## KRbLiVTe₄ in #82
DFT (LDA) results
average electron effective mass: 1.01 m_0

## Hf₃RhCu₂Al₃ in #189
DFT-r2SCAN results
Hf 5d projected DOS at the Fermi level (states/eV per Hf atom): 0.97
Rh 4d projected DOS at the Fermi level (states/eV per Rh atom): 0.36
Cu 3d projected DOS at the Fermi level (states/eV per Cu atom): 0.18
Al 3p projected DOS at the Fermi level (states/eV per Al atom): 0.39

## CsNaCaI3Br in Pmc21
DD-RSH-CAM with spin-orbit coupling results
calculated E_gap: 6.03 eV

## Fr₄RhO₅ in #79
DFT-r2SCAN results
electron DOS effective mass: 12 m_0
effective conduction band density of states (300 K): 1.1e+21 cm⁻³
energy difference from the first conduction band to the next with the same spin: 0.07 eV
effective mass (holes): 23 m_0
effective hole mass for density of states calculations: 22 m_0
VB effective density of states at room temperature: 2.6e+21 cm⁻³

## CaLaSn in P4/nmm
DFT-r2SCAN results
imaginary part of the interband dielectric function at 0.5 eV: 15
imaginary part of the interband dielectric function at 0.75 eV: 9.8
imaginary part of the interband dielectric function at 1 eV: 10
imaginary part of the interband dielectric function at 1.25 eV: 12
imaginary part of the interband dielectric function at 1.5 eV: 14
imaginary part of the interband dielectric function at 2 eV: 16

## Ir₂CuZn₃ in #10
DFT-PBEsol results
remark: doubtful: it relaxed to a cell whose proportions differ from the given one's by over 8%
near-Fermi-level density of states (DOS, window half-width ≈ 0.4 eV): 0.274 states/eV per atom
G_Hill: 74.18 GPa
modulus of elasticity (Hill average): 197.8 GPa
νH: 0.333
longitudinal wave speed cL in a polycrystal: 4.668 km/s
polycrystalline shear wave velocity: 2.335 km/s

## thallium indium disulfide in #166, temperature: 600, bands: hse06, carriers: electrons, doping: 19
strained cells' stresses (r²SCAN) results
AMSET input longitudinal modulus: 88 GPa

## La6RuPt2 in P21/c
DFT-r2SCAN results
calculated E_gap: 0.00 eV